Calculations on tetragonal STO in I4/mcm, tetragonal with the study of doping limits (r²SCAN, against HSE06's band edges) yield a VBM-referenced Fermi energy at the hole-doping limit of 1.11 eV. With the study of doping limits (r²SCAN+rVV10, against HSE06's band edges), we obtain for tetragonal Sr2MgTeO6 a VBM-referenced Fermi energy at the hole-doping limit of 0.71 eV.